PET-MAD-S 1.6 (machine-learned potential) gives HfTi2N3 (P-3m1) a unit cell volume (12 atoms) of 123.1 Å³ and a volume per atom of 10.26 Å³.
r²SCAN predicts that CePt8 (R-3m) has a unit cell volume (hexagonal axes, 27 atoms) of 494.1 Å³.
r²SCAN predicts that wurtzite GaP (P63mc) has a unit cell volume (Z = 2) of 80.91 Å³ and a volume per atom of 20.23 Å³.
r²SCAN predicts that Sn2Ta (I4/mcm, No. 140) has a unit cell volume of 267.4 Å³ and a number of atoms in the cell of 12.
r²SCAN+rVV10 predicts that CuSrAsF7 (Pc, No. 7) has a unit cell volume (40 atoms) of 535.2 Å³ and a volume per atom of 13.38 Å³.
MACE-MPA-0 (machine-learned potential) predicts that L10 PtCo has a unit cell volume of 27.05 Å³ and a number of atoms in the cell of 2.
PBE predicts that Ni3RuSi8 (P4/mmm, No. 123) has a unit cell volume (Z = 1) of 165.7 Å³.
PBEsol predicts that Zn2Hg3CdO6 (P3m1, No. 156) has a unit cell volume of 181.5 Å³ and a number of formula units Z of 1.
PBEsol gives Si2C (I-4m2) a unit cell volume (12 atoms) of 153.9 Å³ and a volume per atom of 12.82 Å³.
BLYP predicts that Au4Ta (I4/m, No. 87) has a unit cell volume of 188.6 Å³ and a number of formula units Z of 2.
PBE predicts that PdCoFe2 (P4/mmm, No. 123) has a unit cell volume of 50.75 Å³ and a number of formula units Z of 1.
PBE gives TaMnBa2O6 (I4/mmm, No. 139) a unit cell volume of 275.8 Å³ and a number of formula units Z of 2.